Simulation summary

With DFT-HSE06, we obtain for N vacancy in Ca4(CN2)N2 in Pnma (site 4c at 0.5 0.25 0.62) (remark: further charges may be stable) a double donor level (2+/+) above E_v of 1.06 eV and a double donor level (2+/+) below E_c of 1.73 eV.
With DFT-r2SCAN, we obtain for Au1 Co1 Cu1 La2 in Cmcm a Cu 3d electron count per atom (filled states) of 9.7, an E_F-referenced center of mass of the occupied Cu 3d partial DOS of -3.10 eV, an Au 5d electron count per atom (filled states) of 9.6 and an E_F-referenced center of mass of the occupied Au 5d partial DOS of -5.09 eV.
With r2SCAN+U, we obtain for Ca2 Na3 O6 U1 in C2/m an average Bader volume of Na of 8.6 Å³, an average Bader volume of Ca of 11.7 Å³, an average Bader volume of U of 15.5 Å³ and an average Bader volume of O of 16.9 Å³.
With DFT-r2SCAN, we obtain for Eu1 H5 La1 in I4_1md a site-resolved magnetic moment (Eu) of 6.57 μB.